{"compound": "ZrP2O7", "space_group": "Pnnm", "method": "DFT-r2SCAN", "unit cell volume [Å³]": 313.8, "number of atoms in the cell": 20}
{"compound": "8H-ZnS", "space_group": "P63mc", "method": "MACE-MPA-0+D3(BJ) (machine-learned potential)", "volume of the unit cell [Å³]": 311.9, "number of formula units Z": 8}
{"compound": "La4N3", "space_group": "Pm-3m", "method": "optB88-vdW", "conventional cell volume (7 atoms) [Å³]": 146.1}
{"compound": "Zn6SSe2Te3", "space_group": "Pm", "method": "DFT (LDA)", "unit cell volume [Å³]": 291.3, "number of atoms in the cell": 12}
{"compound": "Li2In2Se3Te", "space_group": "C2", "method": "DFT-PBEsol", "unit cell volume [Å³]": 437.0, "number of formula units Z": 2}
{"compound": "beta-Ga2O3", "space_group": "C2/m", "method": "DFT-PBEsol", "cell volume V [Å³]": 211.4, "number of atoms in the cell": 20}
{"compound": "AlInZr2", "space_group": "P4/mmm", "method": "DFT-HSE06", "volume of the unit cell [Å³]": 81.96, "number of formula units Z": 1}
{"compound": "Al3InN3Sb", "space_group": "P3m1", "method": "r2SCAN+rVV10", "unit cell volume (Z = 1) [Å³]": 118.9}
{"compound": "ScIrCl6", "space_group": "C2", "method": "r2SCAN+rVV10", "unit cell volume (Z = 2) [Å³]": 372.5, "volume per atom [Å³]": 23.28}
{"compound": "Heusler GaNbNi2", "method": "DFT-PBEsol", "unit-cell volume (16 atoms) [Å³]": 206.4}
{"compound": "Al3PAs2", "space_group": "I-4m2", "method": "MACE-MPA-0 (machine-learned potential)", "unit cell volume [Å³]": 269.2, "number of atoms in the cell": 12, "volume per atom [Å³]": 22.44}
{"compound": "TiTe5", "space_group": "Cmcm", "method": "r2SCAN+D4", "unit-cell volume (24 atoms) [Å³]": 776.2}
{"compound": "Cu10PtAg", "space_group": "I4/mmm", "method": "EAM (force field)", "unit cell volume (24 atoms) [Å³]": 301.0}
{"compound": "InGaO2", "space_group": "R3m", "method": "PBE+D3", "unit-cell volume (hexagonal axes) [Å³]": 185.8, "number of formula units Z": 3, "volume per atom [Å³]": 15.49}
{"compound": "InGa3S5", "space_group": "P21", "method": "r2SCAN+rVV10", "cell volume V [Å³]": 413.8, "number of atoms in the cell": 18}
{"compound": "ScTaO4", "space_group": "I-4m2", "method": "SCAN", "cell volume (Z = 2) [Å³]": 157.8}
{"compound": "BeCo2Hf", "space_group": "Fm-3m", "method": "DFT-r2SCAN", "conventional cell volume [Å³]": 193.4, "number of formula units Z": 4}
{"compound": "Ag2HSeI", "space_group": "P21/m", "method": "DFT-PBEsol", "volume of the unit cell [Å³]": 234.3, "number of atoms in the cell": 10}
{"compound": "cubic PbCsBr3", "space_group": "Pm-3m", "method": "revPBE+SOC", "unit cell volume (5 atoms) [Å³]": 225.3, "volume per atom [Å³]": 45.07}
{"compound": "ordered SnS0.5Te0.5", "space_group": "Pm", "method": "PET-MAD-S 1.6 (machine-learned potential)", "cell volume [Å³]": 120.3, "number of atoms in the cell": 4}
{"compound": "Ni6Co2FeMn", "space_group": "Pm", "method": "r2SCAN+rVV10", "unit-cell volume (10 atoms) [Å³]": 108.7}
{"compound": "Al4CuAgNi2", "space_group": "Pmm2", "method": "DFT-PBEsol", "cell volume V [Å³]": 106.9, "number of atoms in the cell": 8, "volume per atom [Å³]": 13.37}
{"compound": "MnPbLi4O6", "space_group": "C2", "method": "r2SCAN+U", "conventional cell volume [Å³]": 232.6, "number of formula units Z": 2, "volume per atom [Å³]": 9.690}
{"compound": "TlMgGd", "space_group": "P63/mmc", "method": "DFT-PBE", "cell volume [Å³]": 157.0, "number of atoms in the cell": 6, "volume per atom [Å³]": 26.16}
{"compound": "ScTe5", "space_group": "P-1", "method": "DFT-r2SCAN", "unit-cell volume [Å³]": 403.2, "number of atoms in the cell": 12, "volume per atom [Å³]": 33.60}
{"compound": "RhNi2Sr", "space_group": "R-3m", "method": "DFT-r2SCAN", "unit-cell volume (hexagonal axes) [Å³]": 231.2, "number of atoms in the cell": 12}
{"compound": "ZnGePAs", "space_group": "Cm", "method": "DFT-r2SCAN", "unit cell volume (Z = 2) [Å³]": 171.1, "volume per atom [Å³]": 21.39}
{"compound": "AgPd2SrBa", "space_group": "C2", "method": "AM05", "conventional cell volume [Å³]": 247.8, "number of atoms in the cell": 10}
{"compound": "GaAs", "method": "DFT-r2SCAN", "unit cell volume (8 atoms) [Å³]": 182.1, "volume per atom [Å³]": 22.76}
{"compound": "BiGa2AgSe2", "space_group": "I-4m2", "method": "DFT-r2SCAN", "volume of the conventional unit cell [Å³]": 328.8, "number of atoms in the cell": 12, "volume per atom [Å³]": 27.40}
{"compound": "Zr3Se5Te", "space_group": "R3", "method": "rev-vdW-DF2", "conventional cell volume (hexagonal axes) [Å³]": 705.7, "number of formula units Z": 3}
{"compound": "GaNiMnV", "space_group": "F-43m", "method": "SevenNet-0 (machine-learned potential)", "unit-cell volume [Å³]": 195.0, "number of atoms in the cell": 16, "volume per atom [Å³]": 12.19}